## Li₂MgPH [P4/mbm]
LDA results
depth of absorption at 30.4 nm by TDDFT: 511.6 nm
depth of absorption at 58.4 nm by TDDFT: 58.9 nm
reflectance at 30.4 nm by TDDFT: 0.04 %
reflectance at 58.4 nm by TDDFT: 3.0 %
depth of absorption at 30.4 nm over that at 58.4 nm: 8.7

## LiRaBr3 [Pm-3m]
r2SCAN results
depth of absorption at 30.4 nm by TDDFT: 78.0 nm
depth of absorption at 58.4 nm by TDDFT: 9.6 nm
reflectance at 30.4 nm by TDDFT: 0.40 %
reflectance at 58.4 nm by TDDFT: 13.0 %
depth of absorption at 30.4 nm over that at 58.4 nm: 8.2

## K2LiCaAg [P4/nmm]
r2SCAN results
depth of absorption at 30.4 nm by TDDFT: 36.5 nm
depth of absorption at 58.4 nm by TDDFT: 39.1 nm
reflectance at 30.4 nm by TDDFT: 0.34 %
reflectance at 58.4 nm by TDDFT: 0.50 %

## MoTc2B4C [P3m1]
LDA results
depth of absorption at 30.4 nm by TDDFT: 15.5 nm
depth of absorption at 58.4 nm by TDDFT: 5.4 nm
reflectance at 30.4 nm by TDDFT: 0.91 %
reflectance at 58.4 nm by TDDFT: 39.7 %

## Cs₂RbAlCl₆ [Fm3̄m]
LDA results
depth of absorption at 30.4 nm by TDDFT: 141.2 nm
depth of absorption at 58.4 nm by TDDFT: 12.6 nm
reflectance at 30.4 nm by TDDFT: 0.40 %
reflectance at 58.4 nm by TDDFT: 6.8 %
depth of absorption at 30.4 nm over that at 58.4 nm: 11.2

## CdHSCl [Pmn21]
LDA results
depth of absorption at 30.4 nm by TDDFT: 34.9 nm
depth of absorption at 58.4 nm by TDDFT: 15.2 nm
reflectance at 30.4 nm by TDDFT: 0.31 %
reflectance at 58.4 nm by TDDFT: 5.4 %
depth of absorption at 30.4 nm over that at 58.4 nm: 2.3

## Li₂PbSiS₄ [I4̄2m]
r2SCAN results
depth of absorption at 30.4 nm by TDDFT: 62.0 nm
depth of absorption at 58.4 nm by TDDFT: 16.1 nm
reflectance at 30.4 nm by TDDFT: 0.15 %
reflectance at 58.4 nm by TDDFT: 7.4 %
depth of absorption at 30.4 nm over that at 58.4 nm: 3.8

## LiAtCl₆ [R3̄]
LDA results
depth of absorption at 30.4 nm by TDDFT: 85.4 nm
depth of absorption at 58.4 nm by TDDFT: 11.5 nm
reflectance at 30.4 nm by TDDFT: 0.38 %
reflectance at 58.4 nm by TDDFT: 8.7 %
depth of absorption at 30.4 nm over that at 58.4 nm: 7.4

## hexagonal BaVSe₃ [P6₃/mmc]
r2SCAN results
depth of absorption at 30.4 nm by TDDFT: 84.5 nm
depth of absorption at 58.4 nm by TDDFT: 8.3 nm
reflectance at 30.4 nm by TDDFT: 0.27 %
reflectance at 58.4 nm by TDDFT: 17.5 %
depth of absorption at 30.4 nm over that at 58.4 nm: 10.2

## Li2MgSiS4 [Pna21]
r2SCAN results
depth of absorption at 30.4 nm by TDDFT: 458.3 nm
depth of absorption at 58.4 nm by TDDFT: 26.3 nm
reflectance at 30.4 nm by TDDFT: 0.13 %
reflectance at 58.4 nm by TDDFT: 5.8 %
depth of absorption at 30.4 nm over that at 58.4 nm: 17.4

## RhBeB [Pmn2₁]
LDA results
depth of absorption at 30.4 nm by TDDFT: 18.9 nm
depth of absorption at 58.4 nm by TDDFT: 7.7 nm
reflectance at 30.4 nm by TDDFT: 1.08 %
reflectance at 58.4 nm by TDDFT: 19.6 %

## NaMgCl₃ [R3̄]
LDA results
depth of absorption at 30.4 nm by TDDFT: 135.1 nm
depth of absorption at 58.4 nm by TDDFT: 14.9 nm
reflectance at 30.4 nm by TDDFT: 0.19 %
reflectance at 58.4 nm by TDDFT: 6.3 %
depth of absorption at 30.4 nm over that at 58.4 nm: 9.1

## LiFeP [P4/nmm]
LDA results
depth of absorption at 30.4 nm by TDDFT: 54.0 nm
depth of absorption at 58.4 nm by TDDFT: 17.3 nm
reflectance at 30.4 nm by TDDFT: 0.21 %
reflectance at 58.4 nm by TDDFT: 9.4 %
depth of absorption at 30.4 nm over that at 58.4 nm: 3.1

## LiCl [P4₂/mnm]
r2SCAN results
depth of absorption at 30.4 nm by TDDFT: 500.9 nm
depth of absorption at 58.4 nm by TDDFT: 16.3 nm
reflectance at 30.4 nm by TDDFT: 0.16 %
reflectance at 58.4 nm by TDDFT: 5.4 %
depth of absorption at 30.4 nm over that at 58.4 nm: 30.7

## LiUCl₆ [R3̄]
LDA results
depth of absorption at 30.4 nm by TDDFT: 73.8 nm
depth of absorption at 58.4 nm by TDDFT: 10.0 nm
reflectance at 30.4 nm by TDDFT: 0.41 %
reflectance at 58.4 nm by TDDFT: 9.2 %
depth of absorption at 30.4 nm over that at 58.4 nm: 7.4

## WRe₃AlB₄ [Imm2]
LDA results
depth of absorption at 30.4 nm by TDDFT: 33.6 nm
depth of absorption at 58.4 nm by TDDFT: 6.0 nm
reflectance at 30.4 nm by TDDFT: 0.42 %
reflectance at 58.4 nm by TDDFT: 37.4 %